Sr3PtSb2 [Pnma] | r²SCAN+rVV10 | shortest Pt–Sb bond length 2.79 Å | shortest Sr–Pt bond length 3.14 Å
La2CuAl6Si4(10-11) slab [R-3m], thickness t = 10.8 Å | r²SCAN | work function 3.51 eV
TaW3Se8 [P-6m2], +2% uniaxial strain along [11-20], other dimensions held | r²SCAN+D3(BJ) | density of electronic states g(E) within roughly 0.4 eV on either side of the Fermi level 0.198 states/eV per atom | E_strain 4.649 meV atom⁻¹ | σ (uniaxial, tension positive) 3.602 GPa
L11 NiCu(01-12) slab | r²SCAN | r2SCAN molecular adsorption energy of NH3 -0.83 eV
Ta2TeSe2 [P21/m] | r²SCAN | incompressibility 73 GPa
TaMo [Pm-3m] | r²SCAN | formation energy from the elements -0.20 eV/atom
YRuGa4 [Pmma] | r²SCAN | 4d-projected electron count per Y site in the occupied bands 2.1 | occupied Y 4d band center relative to the Fermi level -2.54 eV | 4d-projected electron count per Ru site in the occupied bands 7.5 | occupied Ru 4d band center relative to the Fermi level -2.46 eV | 4s-projected electron count per Ga site in the occupied bands 1.0 | occupied Ga 4s band center relative to the Fermi level -6.60 eV
ferroelectric LiTaO3, T = 600 K | r²SCAN | phonon thermal conductivity 3.4 W/(m·K) | isotopically pure lattice thermal conductivity 3.4 W/(m·K) | lattice thermal conductivity at a grain size of 100 nm 2.9 W/(m·K) | lattice thermal diffusivity 0.92 mm²/s | isochoric heat capacity per unit volume 3.63 MJ/(m³ K) | heat-capacity-weighted anharmonic linewidth (% of frequency) 6.9
NaNbO2F2 [P21/c], conduction-band electrons | r²SCAN + spin-orbit coupling | S at carrier concentration 1e+18 cm⁻³ and T = 300 K -745 μV K⁻¹ | S at carrier concentration 1e+19 cm⁻³ and T = 300 K -546 μV K⁻¹ | S at carrier concentration 1e+20 cm⁻³ and T = 300 K -348 μV K⁻¹ | S at carrier concentration 1e+21 cm⁻³ and T = 300 K -145 μV K⁻¹
CaIn2HfO6 [R3] | r²SCAN | in-plane electron effective mass m*_ab 0.39 mₑ | electron m* (∥ c) 0.36 mₑ
half-Heusler ScNiBi [F-43m], T = 300 K | r²SCAN | median mean free path of heat carriers 69 nm | median velocity of the phonons responsible for heat conduction 2.3 km/s | τ_median of heat-conducting phonons 27 ps
C17H16ClN3O2 [P-1] | r²SCAN+rVV10 | electron effective mass 8.40 mₑ
Rb2CaSe2 [Ibam] | r²SCAN+rVV10 | splitting of the top two valence bands 0.30 eV
YHfPd4Al2 [P-6m2] | PBEsol + spin-orbit coupling | relative increase in electrical resistivity with temperature at 300 K 0.36 % per K | 77 K resistivity 3.5 μΩ cm | lowest 8 nm nanowire resistivity among the three axes at 300 K 26 μΩ cm | current-weighted carrier mean free path ℓ (300 K) 6.3 nm | Drude relaxation time at 300 K 11 fs | electronic thermal conductivity from the Wiedemann–Franz law at 300 K 36 W/(m·K)
Ca3Mg2Ni13 [R-3m] | r²SCAN + spin-orbit coupling | magneto-crystalline anisotropy energy density K_MCA 0.22 MJ/m³ | E_MCA 0.027 meV per magnetic atom | μ₀H_a 2.5 T | magnetic hardness parameter κ 2.39 | theoretical (BH)_max 10 kJ/m³ | spin magnetization 0.22 T
Y3CuSe6 [P-1] | r²SCAN | distance from Y to its farthest first-shell neighbor 3.037 Å